First-principles data

DFT-r2SCAN predicts that Ir2Pt [P-3m1] has a shortest Ir–Ir distance of 2.66 Å and a shortest Pt–Pt distance of 2.74 Å.
r²SCAN+rVV10 gives Cs2CuCmBr6 [Fm-3m] a first-neighbor distance r(Cu–Br) of 2.65 Å, a minimum Cm–Br interatomic distance of 2.83 Å and a first-neighbor distance r(Cs–Br) of 3.88 Å.
DFT-r2SCAN predicts that Zn2Pd9Cr [P4/mmm] has a first-neighbor distance r(Pd–Zn) of 2.72 Å, a shortest Pd–Pd distance of 2.73 Å and a first-neighbor distance r(Cr–Pd) of 2.74 Å.
r²SCAN+rVV10 gives Ga2EuSe4 [Cccm] a first-neighbor distance r(Ga–Se) of 2.40 Å and a first-neighbor distance r(Eu–Se) of 3.18 Å.
DFT-r2SCAN gives TcLaSi [P4/nmm] a first-neighbor distance r(Tc–Si) of 2.47 Å and a first-neighbor distance r(La–Tc) of 3.04 Å.
DFT-r2SCAN gives Y5CS5 [C2/m] a first-neighbor distance r(Y–C) of 2.52 Å and a first-neighbor distance r(Y–S) of 2.66 Å.
r²SCAN+rVV10 gives MgRb2Se2 [Ibam] a first-neighbor distance r(Mg–Se) of 2.58 Å and a first-neighbor distance r(Rb–Se) of 3.42 Å.
DFT-r2SCAN predicts that ZnPd9Mg2 [P4/mmm] has a shortest Pd–Pd distance of 2.73 Å, a first-neighbor distance r(Pd–Zn) of 2.73 Å and a first-neighbor distance r(Mg–Pd) of 2.76 Å.
r²SCAN+U gives Rb2BiCo3F12 [C2/m] a first-neighbor distance r(Co–F) of 1.89 Å, a first-neighbor distance r(Bi–F) of 2.28 Å and a first-neighbor distance r(Rb–F) of 2.94 Å.
r²SCAN+rVV10 predicts that C11H13NO3 [P-1] has a first-neighbor distance r(H–O) of 1.01 Å, a first-neighbor distance r(H–N) of 1.02 Å, a first-neighbor distance r(C–H) of 1.08 Å, a first-neighbor distance r(C–O) of 1.23 Å and a shortest C–C distance of 1.39 Å.
DFT-r2SCAN gives Ba2ZrTiO6 [Fm-3m] a first-neighbor distance r(Ti–O) of 1.99 Å, a first-neighbor distance r(Zr–O) of 2.11 Å and a first-neighbor distance r(Ba–O) of 2.90 Å.
r²SCAN+U predicts that SrCoCmO4 [I4mm] has a first-neighbor distance r(Co–O) of 1.89 Å, a minimum Cm–O interatomic distance of 2.35 Å and a first-neighbor distance r(Sr–O) of 2.41 Å.
DFT-r2SCAN predicts that SnGaZr4 [P4/mcc] has a shortest Ga–Ga distance of 2.80 Å, a shortest Sn–Sn distance of 2.80 Å and a first-neighbor distance r(Zr–Ga) of 2.87 Å.
r²SCAN+rVV10 gives NaCmI4 [P-1] a minimum Cm–I interatomic distance of 3.04 Å and a first-neighbor distance r(Na–I) of 3.18 Å.
DFT-r2SCAN gives La2Pt3InGe4 [P-4m2] a first-neighbor distance r(Pt–Ge) of 2.47 Å, a first-neighbor distance r(In–Ge) of 2.70 Å and a first-neighbor distance r(La–Ge) of 3.31 Å.
DFT-r2SCAN gives Sn4PdCa [Cmmm] a first-neighbor distance r(Pd–Sn) of 2.77 Å, a shortest Sn–Sn distance of 2.92 Å and a first-neighbor distance r(Ca–Sn) of 3.30 Å.